HSE06 gives W2SeS3 (P63/mmc) a theoretical band gap of 1.50 eV.
HISS+SOC predicts that CsGaCl$_3$ (No. 2) has a theoretical band gap of 5.55 eV.